With r2SCAN, we obtain for Hg4SSe3 [Cm] a unit cell volume of 458.7 Å³ and a number of formula units Z of 2.

With r2SCAN, we obtain for KYSn2O6 [P4/mmm] a volume of the conventional unit cell (Z = 1) of 130.4 Å³.

Calculations on YAg$_2$BiSe$_4$ [Cmm2, no. 35] with r2SCAN+rVV10 yield a unit cell volume of 400.3 Å³ and a number of formula units Z of 2.

With r2SCAN+rVV10, we obtain for CsYbCl$_3$ [Pm-3m, no. 221] a unit cell volume (Z = 1) of 154.1 Å³ and a volume per atom of 30.82 Å³.

With r2SCAN, we obtain for MgNb$_2$B$_6$ [P6/mmm, no. 191] a conventional cell volume (9 atoms) of 82.50 Å³.

With PBEsol, we obtain for Ga4N3P [R3m] a volume of the conventional unit cell (hexagonal axes) of 318.8 Å³ and a number of atoms in the cell of 24.

With vdW-DF-cx, we obtain for Sc$_3$Al [P6$_3$/mmc, no. 194] a conventional cell volume (8 atoms) of 168.3 Å³ and a volume per atom of 21.04 Å³.

Calculations on AgInSn [P3m1, no. 156] with PBEsol yield a conventional cell volume of 67.87 Å³, a number of atoms in the cell of 3 and a volume per atom of 22.62 Å³.

With MACE-MPA-0 (machine-learned potential), we obtain for MgTm [Pm-3m, no. 221] a unit cell volume of 52.96 Å³ and a number of atoms in the cell of 2.

Calculations on PdCuBiSeS [Cmc2$_1$, no. 36] with PBEsol yield a unit cell volume (Z = 4) of 407.8 Å³.

Calculations on Ba2GdInTe5 [Cmc21] with LAK yield a volume of the conventional unit cell of 1422 Å³, a number of formula units Z of 4 and a volume per atom of 39.49 Å³.

Calculations on Hf$_4$Zn$_2$In$_5$ [P2/m, no. 10] with SOGGA11 yield a cell volume of 239.7 Å³ and a number of atoms in the cell of 11.

Calculations on GaTaC$_2$ [P6$_3$mc, no. 186] with PBEsol yield a conventional cell volume (8 atoms) of 107.1 Å³.

With HSE06, we obtain for Ca4Ga6O12(O2) [Cmc21] a cell volume (Z = 4) of 1502 Å³.

Calculations on zincblende scandium phosphide with PET-MAD-S 1.6+D3(BJ) (machine-learned potential) yield a unit cell volume of 204.4 Å³ and a number of formula units Z of 4.

With rev-vdW-DF2, we obtain for WMo$_3$S$_4$Se$_4$ [Pm, no. 6] a unit cell volume of 230.5 Å³ and a number of formula units Z of 1.